First-principles data

Crystal; Symmetry; expt.; Method; Result
MoO5Te; P21/c, no. 14; -; r2SCAN+rVV10; "energy above hull 16 meV/atom; cohesive energy 4.91 eV/atom; density 5.36 g/cm³; formation energy with spin-orbit coupling -1.655 eV/atom"
Mn4Ca3Si4; I-43m, no. 217; -; r2SCAN meta-GGA; "energy above hull 123 meV/atom; cohesive energy 3.83 eV/atom; density 3.44 g/cm³"
FeBPO6H2; P3221, no. 154; -; r2SCAN+U; "energy above hull 0.0 meV/atom; density 3.13 g/cm³"
NpCd2CuO6; C2/m, no. 12; -; r2SCAN meta-GGA; "energy above hull 26 meV/atom; cohesive energy 4.61 eV/atom; density 7.85 g/cm³; formation energy with spin-orbit coupling -1.893 eV/atom"
Sr2CdB2O6; C2/m, no. 12; -; r2SCAN meta-GGA; "energy above hull 0.0 meV/atom; cohesive energy 5.81 eV/atom; density 4.95 g/cm³"
Al2Ca5As6; Pbam, no. 55; -; r2SCAN meta-GGA; "energy above hull 2 meV/atom; cohesive energy 3.87 eV/atom; density 3.76 g/cm³"
C26H38N2; P-1, no. 2; -; r2SCAN+rVV10; "energy above hull 104 meV/atom; cohesive energy 4.62 eV/atom; density 1.17 g/cm³"
Gd2RbF7; Cmmm, no. 65; -; r2SCAN meta-GGA; "energy above hull 47 meV/atom; cohesive energy 5.59 eV/atom; density 4.88 g/cm³"
ScLi3I6; C2, no. 5; -; r2SCAN+rVV10; "energy above hull 6 meV/atom; cohesive energy 3.17 eV/atom; density 4.38 g/cm³; formation energy with spin-orbit coupling -1.372 eV/atom"
C12H9BrCl2N2O4; P-1, no. 2; -; r2SCAN+rVV10; "energy above hull 327 meV/atom; cohesive energy 4.88 eV/atom; density 1.87 g/cm³"
PaRb3O4; P2/c, no. 13; -; r2SCAN meta-GGA; "energy above hull 0.0 meV/atom; cohesive energy 5.12 eV/atom; density 5.59 g/cm³; formation energy with spin-orbit coupling -2.637 eV/atom"
Zn4Si2O7(OH)2·H2O; Imm2, no. 44; density = 3.484 g/cm³ (hemimorphite, X-ray density from cell); r2SCAN meta-GGA; "energy above hull 14 meV/atom; cohesive energy 4.53 eV/atom; density 3.48 g/cm³"